DFT results

| Compound | Space group | Method | Remark | Bulk over shear modulus | Longitudinal sound speed [km/s] | Transverse sound speed [km/s] | Mean sound speed [km/s] | Debye temperature [K] | Minimum lattice thermal conductivity [W/(m K)] |
|---|---|---|---|---|---|---|---|---|---|
| MgMnP4O12 | C2/c | r2SCAN+U | - | 1.64 | 6.30 | 3.66 | 4.06 | 523 | 1.4 |
| Pd5AgAu4 | P4/mmm | r²SCAN | metallic, and in good metals electrons carry most of the heat | 3.81 | 3.87 | 1.71 | 1.93 | 227 | 0.64 |
| Ti2TaGe2 | P4/mbm | r²SCAN | metallic, and in good metals electrons carry most of the heat | 1.67 | 5.79 | 3.34 | 3.71 | 438 | 1.1 |
| TiIr4Al5 | P4/mmm | r²SCAN | metallic, and in good metals electrons carry most of the heat | 1.74 | 5.57 | 3.18 | 3.53 | 437 | 1.1 |
| CrRh4CuGa2 | P4/mmm | r²SCAN | metallic, and in good metals electrons carry most of the heat | 2.49 | 5.62 | 2.88 | 3.22 | 405 | 1.1 |
| V2Mo8Al | C2/m | r²SCAN | metallic, and in good metals electrons carry most of the heat | 2.54 | 6.37 | 3.24 | 3.63 | 438 | 1.2 |
| GaTeF | Pm | r2SCAN+rVV10 | - | 1.61 | 3.05 | 1.78 | 1.97 | 207 | 0.46 |
| Sc3IrPd2 | P4/mmm | r²SCAN | metallic, and in good metals electrons carry most of the heat | 3.00 | 4.80 | 2.30 | 2.59 | 298 | 0.78 |